Simulation summary

Q: What does r²SCAN+rVV10 give for PbCdTe2 (R-3m)?
A: The bulk modulus is 51 GPa.